Calculated properties

With BLYP, we obtain for rhombohedral Cd$_3$ZnS$_3$Te in No. 160 a unit cell volume (hexagonal axes) of 692.4 Å³ and a number of atoms in the cell of 24.
Calculations on trigonal Mg$_4$Nb$_2$O$_9$ in No. 165 with DFT-r2SCAN yield a unit cell volume (Z = 2) of 322.8 Å³.
With DFT-r2SCAN, we obtain for monoclinic NaCrHfS$_4$ in No. 10 a cell volume V of 151.7 Å³ and a number of atoms in the cell of 7.
Calculations on tetragonal CaLaCuFeO$_5$ in No. 99 with r²SCAN+U yield a unit cell volume (9 atoms) of 109.4 Å³.